Calculated properties

| formula | symmetry | functional | result |
|---|---|---|---|
| Ta2TcSbS6 | C2/m | HSE06 with spin-orbit coupling | band gap by HSE06 with spin-orbit coupling 0.43 eV; topological band gap by HSE06 0.43 eV |
| Mg1 Sn3 Te4 | I4/mmm, #139 | HSE06 with spin-orbit coupling | band gap by HSE06 with spin-orbit coupling 0.00 eV; inversion energy by HSE06 (negative if inverted) -0.09 eV; topological band gap by HSE06 0.00 eV |
| Sc3SnB | Pm-3m | HSE06 with spin-orbit coupling | band gap by HSE06 with spin-orbit coupling 0.00 eV |